Computed values

TlLaSe2 in P6_3/mmc, element: Tl by r²SCAN, harmonic => upper-to-lower edge frequency ratio of the lowest phonon band gap (r2SCAN, 1 if no gap) 1, r2SCAN zero-point vibrational energy 17.3 meV per atom, S_vib(298 K, r2SCAN) 195.2 J/(mol K), Tl phonon band center from r2SCAN 39 1/cm, mean force constant of Tl (r2SCAN) 21 N/m, one-dimensional root-mean-square displacement of thallium at 0 K from r2SCAN 0.0476 Å
SrMg2N2 in P-3m1 by r²SCAN, harmonic => upper-to-lower edge frequency ratio of the lowest phonon band gap (r2SCAN, 1 if no gap) 1, r2SCAN zero-point vibrational energy 59.8 meV per atom, S_vib(298 K, r2SCAN) 99.0 J/(mol K)
wolframite-type NiMoO4 in P2/c by harmonic phonons (r²SCAN, with PBEsol+U's Born charges) => upper-to-lower edge frequency ratio of the lowest phonon band gap (r2SCAN, 1 if no gap) 1.05, r2SCAN zero-point vibrational energy 72.5 meV per atom, S_vib(298 K, r2SCAN) 102.6 J/(mol K), Cv (r2SCAN, harmonic, T = 298 K) 110.4 J/(mol K) [observed: NiMoO4 (C2/m): standard entropy = 117.6 J/(mol K)]
LiAcZrO4 in P4/nmm by r²SCAN, harmonic => upper-to-lower edge frequency ratio of the lowest phonon band gap (r2SCAN, 1 if no gap) 1.05, r2SCAN zero-point vibrational energy 58.4 meV per atom, S_vib(298 K, r2SCAN) 156.1 J/(mol K), Cv (r2SCAN, harmonic, T = 298 K) 140.7 J/(mol K)
Rb2ThBr6 in I4/m by r²SCAN+rVV10, harmonic => upper-to-lower edge frequency ratio of the lowest phonon band gap (r2SCAN, 1 if no gap) 1.56, r2SCAN zero-point vibrational energy 15.5 meV per atom, S_vib(298 K, r2SCAN) 481.5 J/(mol K), Cv (r2SCAN, harmonic, T = 298 K) 220.5 J/(mol K)
Cs2AgYCl6 in Fm-3m by r²SCAN+rVV10, harmonic => upper-to-lower edge frequency ratio of the lowest phonon band gap (r2SCAN, 1 if no gap) 1.51, r2SCAN zero-point vibrational energy 21.3 meV per atom, S_vib(298 K, r2SCAN) 462 J/(mol K), Cv (r2SCAN, harmonic, T = 298 K) 240 J/(mol K), octahedral rotation mode frequency (r2SCAN, negative means imaginary) 21 1/cm
Ra2AgO3 in C2/m by r²SCAN, harmonic => upper-to-lower edge frequency ratio of the lowest phonon band gap (r2SCAN, 1 if no gap) 1, r2SCAN zero-point vibrational energy 36.8 meV per atom, S_vib(298 K, r2SCAN) 202.8 J/(mol K)
half-Heusler TaFeSb in F-43m, element: Sb by r²SCAN, harmonic => upper-to-lower edge frequency ratio of the lowest phonon band gap (r2SCAN, 1 if no gap) 1.14, r2SCAN zero-point vibrational energy 36.3 meV per atom, S_vib(298 K, r2SCAN) 88.8 J/(mol K), Sb phonon band center from r2SCAN 174 1/cm, mean force constant of Sb (r2SCAN) 237 N/m, one-dimensional root-mean-square displacement of antimony at 0 K from r2SCAN 0.0302 Å
ScH2(BH4) in Pban by r²SCAN+D4, harmonic => upper-to-lower edge frequency ratio of the lowest phonon band gap (r2SCAN, 1 if no gap) 1.34, r2SCAN zero-point vibrational energy 191.6 meV per atom, S_vib(298 K, r2SCAN) 62.4 J/(mol K), Cv (r2SCAN, harmonic, T = 298 K) 75.2 J/(mol K)
Na3Zn2SbO6 in C2/m by r²SCAN, harmonic => upper-to-lower edge frequency ratio of the lowest phonon band gap (r2SCAN, 1 if no gap) 1, r2SCAN zero-point vibrational energy 58.5 meV per atom, S_vib(298 K, r2SCAN) 247 J/(mol K)
anticotunnite Mg2Ge, element: Ge by r²SCAN, harmonic => upper-to-lower edge frequency ratio of the lowest phonon band gap (r2SCAN, 1 if no gap) 1, r2SCAN zero-point vibrational energy 33.1 meV per atom, S_vib(298 K, r2SCAN) 95.7 J/(mol K), Ge phonon band center from r2SCAN 134 1/cm, mean force constant of Ge (r2SCAN) 91 N/m, one-dimensional root-mean-square displacement of germanium at 0 K from r2SCAN 0.0458 Å [observed: Mg2Ge (Fm-3m): standard entropy = 20.67 cal/(mol K) (298 K)]
ZnGa2GeN4 in Pmn2_1, element: Ge by r²SCAN+rVV10, harmonic => upper-to-lower edge frequency ratio of the lowest phonon band gap (r2SCAN, 1 if no gap) 1.45, r2SCAN zero-point vibrational energy 78.4 meV per atom, S_vib(298 K, r2SCAN) 130.4 J/(mol K), Ge phonon band center from r2SCAN 286 1/cm, mean force constant of Ge (r2SCAN) 460 N/m, one-dimensional root-mean-square displacement of germanium at 0 K from r2SCAN 0.0324 Å
Hf2TcIn in P4/mmm by r²SCAN, harmonic => upper-to-lower edge frequency ratio of the lowest phonon band gap (r2SCAN, 1 if no gap) 1, r2SCAN zero-point vibrational energy 25.3 meV per atom, S_vib(298 K, r2SCAN) 150.8 J/(mol K)
BaCu2As4 in I4/mmm, element: Ba by r²SCAN, harmonic => upper-to-lower edge frequency ratio of the lowest phonon band gap (r2SCAN, 1 if no gap) 1.03, r2SCAN zero-point vibrational energy 24.1 meV per atom, S_vib(298 K, r2SCAN) 297.5 J/(mol K), Cv (r2SCAN, harmonic, T = 298 K) 167.3 J/(mol K), Ba phonon band center from r2SCAN 48 1/cm, one-dimensional root-mean-square displacement of barium at 298 K from r2SCAN 0.183 Å
ThAu2Al2 in I4/mmm, element: Au by r²SCAN, harmonic => upper-to-lower edge frequency ratio of the lowest phonon band gap (r2SCAN, 1 if no gap) 1.16, r2SCAN zero-point vibrational energy 29.3 meV per atom, S_vib(298 K, r2SCAN) 191.5 J/(mol K), Au phonon band center from r2SCAN 92 1/cm, mean force constant of Au (r2SCAN) 129 N/m, one-dimensional root-mean-square displacement of gold at 0 K from r2SCAN 0.0338 Å
Re3SnAs6 in I4/mmm, element: Sn by r²SCAN+rVV10, harmonic => upper-to-lower edge frequency ratio of the lowest phonon band gap (r2SCAN, 1 if no gap) 1, r2SCAN zero-point vibrational energy 35.0 meV per atom, S_vib(298 K, r2SCAN) 296 J/(mol K), Sn phonon band center from r2SCAN 156 1/cm, mean force constant of Sn (r2SCAN) 194 N/m, one-dimensional root-mean-square displacement of tin at 0 K from r2SCAN 0.0323 Å
FeBe3 in Pm-3m by r²SCAN, harmonic => upper-to-lower edge frequency ratio of the lowest phonon band gap (r2SCAN, 1 if no gap) 1.39, r2SCAN zero-point vibrational energy 81.8 meV per atom, S_vib(298 K, r2SCAN) 50.0 J/(mol K)
SbO2F in Pnma by r²SCAN+rVV10, harmonic => upper-to-lower edge frequency ratio of the lowest phonon band gap (r2SCAN, 1 if no gap) 1.01, r2SCAN zero-point vibrational energy 71.2 meV per atom, S_vib(298 K, r2SCAN) 75.6 J/(mol K)
NaOH in Pbcm by r²SCAN, harmonic => upper-to-lower edge frequency ratio of the lowest phonon band gap (r2SCAN, 1 if no gap) 1.59, r2SCAN zero-point vibrational energy 133.0 meV per atom, S_vib(298 K, r2SCAN) 57.6 J/(mol K) [observed: NaOH (Cmcm): standard entropy = 64.455 J/(mol K) (298.15 K)]
KBaRuH7 in P-421m by r²SCAN, harmonic => upper-to-lower edge frequency ratio of the lowest phonon band gap (r2SCAN, 1 if no gap) 1.39, r2SCAN zero-point vibrational energy 141.2 meV per atom, S_vib(298 K, r2SCAN) 166 J/(mol K), Cv (r2SCAN, harmonic, T = 298 K) 128 J/(mol K)
Hf3GeO8 in I-42m by r²SCAN, harmonic => upper-to-lower edge frequency ratio of the lowest phonon band gap (r2SCAN, 1 if no gap) 1.01, r2SCAN zero-point vibrational energy 71.9 meV per atom, S_vib(298 K, r2SCAN) 223 J/(mol K)
rock-salt ScSe in Fm-3m by r²SCAN, harmonic => upper-to-lower edge frequency ratio of the lowest phonon band gap (r2SCAN, 1 if no gap) 1, r2SCAN zero-point vibrational energy 28.6 meV per atom, S_vib(298 K, r2SCAN) 70.8 J/(mol K)
Li9Zn2P2F7 in P4/nmm by r²SCAN, harmonic => upper-to-lower edge frequency ratio of the lowest phonon band gap (r2SCAN, 1 if no gap) 1, r2SCAN zero-point vibrational energy 55.9 meV per atom, S_vib(298 K, r2SCAN) 406 J/(mol K)
WTeO6 in P2_1/c, element: Te by r²SCAN, harmonic => upper-to-lower edge frequency ratio of the lowest phonon band gap (r2SCAN, 1 if no gap) 1.21, r2SCAN zero-point vibrational energy 76.0 meV per atom, S_vib(298 K, r2SCAN) 136.0 J/(mol K), Te phonon band center from r2SCAN 263 1/cm, mean force constant of Te (r2SCAN) 696 N/m, one-dimensional root-mean-square displacement of tellurium at 0 K from r2SCAN 0.0269 Å
TlLuMg3S5 in P2/m by r²SCAN+rVV10, harmonic => upper-to-lower edge frequency ratio of the lowest phonon band gap (r2SCAN, 1 if no gap) 1, r2SCAN zero-point vibrational energy 36.0 meV per atom, S_vib(298 K, r2SCAN) 316 J/(mol K)
cubic perovskite SrPdH3, at: R by r²SCAN, harmonic => upper-to-lower edge frequency ratio of the lowest phonon band gap (r2SCAN, 1 if no gap) 1.72, r2SCAN zero-point vibrational energy 100.9 meV per atom, S_vib(298 K, r2SCAN) 88.5 J/(mol K), octahedral rotation mode frequency (r2SCAN, negative means imaginary) 624 1/cm, r²SCAN minimum R-point phonon frequency (negative values denote imaginary frequencies) 133 1/cm
Zr3Mo2S10 in P312 by r²SCAN+rVV10, harmonic => upper-to-lower edge frequency ratio of the lowest phonon band gap (r2SCAN, 1 if no gap) 1, r2SCAN zero-point vibrational energy 46.4 meV per atom, S_vib(298 K, r2SCAN) 378 J/(mol K)
Be11SiB2C4 in P-4m2 by r²SCAN+rVV10, harmonic => upper-to-lower edge frequency ratio of the lowest phonon band gap (r2SCAN, 1 if no gap) 1, r2SCAN zero-point vibrational energy 109.1 meV per atom, S_vib(298 K, r2SCAN) 131 J/(mol K)
Li2BaSn in Fm-3m by r²SCAN, harmonic => upper-to-lower edge frequency ratio of the lowest phonon band gap (r2SCAN, 1 if no gap) 2.3, r2SCAN zero-point vibrational energy 29.3 meV per atom, S_vib(298 K, r2SCAN) 152.4 J/(mol K)
ZnRu2Se4S in Pca2_1 by r²SCAN, harmonic => upper-to-lower edge frequency ratio of the lowest phonon band gap (r2SCAN, 1 if no gap) 1, r2SCAN zero-point vibrational energy 38.4 meV per atom, S_vib(298 K, r2SCAN) 224.0 J/(mol K)
Y2SbAs in R-3m by r²SCAN+rVV10, harmonic => upper-to-lower edge frequency ratio of the lowest phonon band gap (r2SCAN, 1 if no gap) 1, r2SCAN zero-point vibrational energy 25.9 meV per atom, S_vib(298 K, r2SCAN) 146.4 J/(mol K)
NaMn2CrO6 in P6_3/mcm by harmonic phonons (r²SCAN+rVV10, with PBE+U's Born charges) => upper-to-lower edge frequency ratio of the lowest phonon band gap (r2SCAN, 1 if no gap) 1.14, r2SCAN zero-point vibrational energy 75.5 meV per atom, S_vib(298 K, r2SCAN) 164 J/(mol K), Cv (r2SCAN, harmonic, T = 298 K) 178 J/(mol K)